CdMg30O32Zn [P4/mmm, #123] / r²SCAN / phonon contribution to the entropy (T = 50 K): 13 J/(mol K) / phonon contribution to the entropy (T = 100 K): 102 J/(mol K) / phonon contribution to the entropy (T = 200 K): 499 J/(mol K) / phonon contribution to the entropy (T = 298 K): 915 J/(mol K) / phonon contribution to the entropy (T = 600 K): 1862 J/(mol K) / phonon contribution to the entropy (T = 1000 K): 2643 J/(mol K)
defect chalcopyrite Ga2HgTe4 / first-order quasi-harmonic phonons in HSE06 (with r²SCAN's k-mesh correction) / Reuss bound on the bulk modulus at room temperature calculated with the HSE06 hybrid functional: 27.8 GPa / mean linear thermal expansion coefficient from 300 to 1000 K calculated with HSE06: 10.6 ppm/°C / average linear thermal expansion coefficient at room temperature (HSE06): 10.3 ppm/°C / HSE06-calculated mean Grüneisen constant at room temperature: 0.72 / heat capacity at constant pressure at 300 K by HSE06: 170.1 J/(mol K) / HSE06 thermal pressure coefficient at room temperature: 0.88 MPa/K
BiF6Sc [R-3, #148] / r²SCAN / C_V at 50 K: 56.8 J/(mol K) / C_V at 100 K: 104.8 J/(mol K) / C_V at 200 K: 155.2 J/(mol K) / C_V at 298 K: 175.2 J/(mol K) / C_V at 600 K: 192.8 J/(mol K) / C_V at 1000 K: 196.8 J/(mol K)
C4H12O3P2 [C2/c] / r²SCAN+rVV10 / phonon contribution to the entropy (T = 50 K): 27 J/(mol K) / phonon contribution to the entropy (T = 100 K): 76 J/(mol K) / phonon contribution to the entropy (T = 200 K): 166 J/(mol K) / phonon contribution to the entropy (T = 298 K): 239 J/(mol K) / phonon contribution to the entropy (T = 600 K): 426 J/(mol K) / phonon contribution to the entropy (T = 1000 K): 611 J/(mol K)
Ca2Ge3Pd [Fmmm, #69] / r²SCAN / E_above_hull: 16 meV atom⁻¹ / E_coh: 4.05 eV atom⁻¹ / D(E_F): 0.35 per eV per atom / bare linear specific-heat coefficient γ_b: 5.04 mJ/(mol K²) / crystallographic density D_x: 5.09 g/cm3
SrLa3Ag4 [P4/mmm] / r²SCAN / E_above_hull: 20 meV atom⁻¹ / E_coh: 3.39 eV atom⁻¹ / D(E_F): 0.77 per eV per atom / bare linear specific-heat coefficient γ_b: 14.56 mJ/(mol K²) / crystallographic density D_x: 6.92 g/cm3
non-crystalline Ge26As19Sn5Te50 / r²SCAN+rVV10 (remark: a learned potential made the glass) / S_vib(300 K): 5.45 k_B per atom / zero-point vibrational energy: 21.9 meV atom⁻¹
TaTe6V2 [C2/m, #12] / r²SCAN+rVV10 / E_above_hull: 62 meV atom⁻¹ / E_coh: 4.14 eV atom⁻¹ / D(E_F): 0.28 per eV per atom / bare linear specific-heat coefficient γ_b: 6.03 mJ/(mol K²) / crystallographic density D_x: 7.03 g/cm3 / formation energy per atom including spin-orbit coupling: -0.444 eV atom⁻¹
BiGe2Sr2 [P4/mbm, #127] / r²SCAN+rVV10 / E_above_hull: 62 meV atom⁻¹ / E_coh: 3.61 eV atom⁻¹ / D(E_F): 0.24 per eV per atom / bare linear specific-heat coefficient γ_b: 2.85 mJ/(mol K²) / crystallographic density D_x: 6.19 g/cm3 / formation energy per atom including spin-orbit coupling: -0.697 eV atom⁻¹
InNiScZn [F-43m, #216] / r²SCAN / E_above_hull: 72 meV atom⁻¹ / E_coh: 3.52 eV atom⁻¹ / D(E_F): 0.45 per eV per atom / bare linear specific-heat coefficient γ_b: 4.24 mJ/(mol K²) / crystallographic density D_x: 7.27 g/cm3
FeSi-type CrGe, -1.5% uniaxial strain parallel to [111] / PBEsol+DMFT / Sommerfeld parameter γ: 12.828 mJ/(mol K²)
CaRhSi [P21/c, #14] / r²SCAN / E_above_hull: 50 meV atom⁻¹ / E_coh: 4.92 eV atom⁻¹ / D(E_F): 0.31 per eV per atom / bare linear specific-heat coefficient γ_b: 2.16 mJ/(mol K²) / crystallographic density D_x: 4.95 g/cm3
GaMn2Re [Fm-3m, #225] / PBEsol+DMFT / Sommerfeld parameter γ: 7.248 mJ/(mol K²)
AsCa4NSe [I4mm, #107] / r²SCAN / C_V at 50 K: 51.8 J/(mol K) / C_V at 100 K: 103.6 J/(mol K) / C_V at 200 K: 144.9 J/(mol K) / C_V at 298 K: 158.9 J/(mol K) / C_V at 600 K: 170.1 J/(mol K) / C_V at 1000 K: 172.9 J/(mol K)
FeIr2Pt [I-4m2, #119] / r²SCAN / E_above_hull: 73 meV atom⁻¹ / E_coh: 6.26 eV atom⁻¹ / D(E_F): 0.62 per eV per atom / bare linear specific-heat coefficient γ_b: 5.88 mJ/(mol K²) / crystallographic density D_x: 18.75 g/cm3 / formation energy per atom including spin-orbit coupling: -0.107 eV atom⁻¹
HTc2 [P-3m1, #164] / r²SCAN / E_above_hull: 0.0 meV atom⁻¹ / E_coh: 5.04 eV atom⁻¹ / D(E_F): 0.52 per eV per atom / bare linear specific-heat coefficient γ_b: 3.66 mJ/(mol K²) / crystallographic density D_x: 10.81 g/cm3
amorphous Si67La19Al14 oxynitride with 60% N / r²SCAN+rVV10 (remark: a learned potential made the glass) / S_vib(300 K): 1.70 k_B per atom / zero-point vibrational energy: 96.9 meV atom⁻¹
ordered PdGa0.75Al0.25 [R3, #146] / r²SCAN / E_above_hull: 2 meV atom⁻¹ / E_coh: 4.29 eV atom⁻¹ / D(E_F): 0.26 per eV per atom / bare linear specific-heat coefficient γ_b: 1.22 mJ/(mol K²) / crystallographic density D_x: 9.38 g/cm3
AsGe5Te4 [I4/mmm, #139] / r²SCAN+rVV10 / E_above_hull: 113 meV atom⁻¹ / E_coh: 3.29 eV atom⁻¹ / D(E_F): 0.41 per eV per atom / bare linear specific-heat coefficient γ_b: 9.6 mJ/(mol K²) / crystallographic density D_x: 6.36 g/cm3 / formation energy per atom including spin-orbit coupling: 0.051 eV atom⁻¹
AsCaLaTe [R3m, #160] / PET-OMAD-S (machine-learned potential) / lowest q = 0 optical phonon frequency ν_opt (minus sign if imaginary): 89.25 cm⁻¹ / mean coefficient of linear thermal expansion at room temperature: 14.01 ppm/°C / α_⊥c(300 K): 1.112 ppm/°C / linear thermal expansivity along c at room temperature: 39.81 ppm/°C / mode-averaged Grüneisen parameter at room temperature: 1.371 / C_p at room temperature: 98.48 J/(mol K)
corundum O3V2 / PBEsol+DMFT / Sommerfeld parameter γ: 45.685 mJ/(mol K²)
AgLaSnSr [F-43m, #216] / r²SCAN / E_above_hull: 65 meV atom⁻¹ / E_coh: 3.56 eV atom⁻¹ / D(E_F): 0.28 per eV per atom / bare linear specific-heat coefficient γ_b: 2.60 mJ/(mol K²) / crystallographic density D_x: 6.20 g/cm3 / formation energy per atom including spin-orbit coupling: -0.593 eV atom⁻¹
AgK2Sb [Cmcm, #63] / r²SCAN+rVV10 / C_V at 50 K: 57.2 J/(mol K) / C_V at 100 K: 84.0 J/(mol K) / C_V at 200 K: 95.2 J/(mol K) / C_V at 298 K: 97.6 J/(mol K) / C_V at 600 K: 99.2 J/(mol K) / C_V at 1000 K: 99.6 J/(mol K)
HfN2OTi [I4mm, #107] / r²SCAN / lowest q = 0 optical phonon frequency ν_opt (minus sign if imaginary): 179.9 cm⁻¹ / mean coefficient of linear thermal expansion at room temperature: 1.453 ppm/°C / mode-averaged Grüneisen parameter at room temperature: 0.391 / C_p at room temperature: 90.80 J/(mol K) / S(298.15 K): 91.85 J/(mol K)
HfTi3P2 [I4mm] / PBEsol+DMFT / Sommerfeld parameter γ: 9.036 mJ/(mol K²)
B3Cr2 [Cmcm, #63] / PBEsol+DMFT / Sommerfeld parameter γ: 10.595 mJ/(mol K²)
GaPSe3S [P1] / r²SCAN+rVV10 / C_V at 50 K: 46.8 J/(mol K) / C_V at 100 K: 85.2 J/(mol K) / C_V at 200 K: 121.2 J/(mol K) / C_V at 298 K: 134.4 J/(mol K) / C_V at 600 K: 145.2 J/(mol K) / C_V at 1000 K: 148.2 J/(mol K)
amorphous Ge26As17Sb13Se44 / r²SCAN+rVV10 (remark: a learned potential made the glass) / S_vib(300 K): 4.88 k_B per atom / zero-point vibrational energy: 26.4 meV atom⁻¹
rock salt NV [Fm-3m, #225] / PBEsol+DMFT / Sommerfeld parameter γ: 5.936 mJ/(mol K²) [measured: Sommerfeld coefficient = 8.6 mJ/(mol K²) (B1, low-temperature specific heat)]
B4C4Nb7 [Immm, #71] / r²SCAN / C_V at 50 K: 22 J/(mol K) / C_V at 100 K: 92 J/(mol K) / C_V at 200 K: 198 J/(mol K) / C_V at 298 K: 264 J/(mol K) / C_V at 600 K: 339 J/(mol K) / C_V at 1000 K: 360 J/(mol K)
non-crystalline 42.9Al2O3-49.6SiO2-7.5Y2O3 (mol%) / r²SCAN+rVV10 (remark: a learned potential made the glass) / S_vib(300 K): 1.73 k_B per atom / zero-point vibrational energy: 93.1 meV atom⁻¹
H2Se2Ti [C2/m, #12] / r²SCAN+rVV10 / E_above_hull: 23 meV atom⁻¹ / E_coh: 3.76 eV atom⁻¹ / D(E_F): 0.13 per eV per atom / bare linear specific-heat coefficient γ_b: 1.55 mJ/(mol K²) / crystallographic density D_x: 3.61 g/cm3